DFT results

Cu$_2$InIrO$_6$ [No. 15]
functional: r2SCAN
cell volume V (40 atoms): 469.2 Å³

Al$_4$BAs$_3$Sb$_2$ [No. 160]
functional: HSE06
cell volume V (hexagonal axes): 708.0 Å³
number of atoms in the cell: 30

FeGa$_2$Si [No. 194]
functional: r2SCAN
volume of the unit cell: 107.6 Å³
number of atoms in the cell: 8
volume per atom: 13.45 Å³

LiIn$_4$F$_5$ [No. 87]
functional: r2SCAN
unit cell volume (20 atoms): 333.8 Å³
volume per atom: 16.69 Å³

Cs2HgClBr3 [Immm]
functional: r2SCAN+rVV10+SOC
conventional cell volume (14 atoms): 522.5 Å³

TiIr2NbO8 [Cmmm]
functional: MACE-MPA-0 (machine-learned potential)
volume of the conventional unit cell (24 atoms): 274.4 Å³

Ge2V3O8 [Cmce]
functional: HSE06
unit-cell volume: 560.6 Å³
number of formula units Z: 4

CeNiPaS$_4$ [No. 2]
functional: r2SCAN
unit cell volume (Z = 2): 298.2 Å³
volume per atom: 21.30 Å³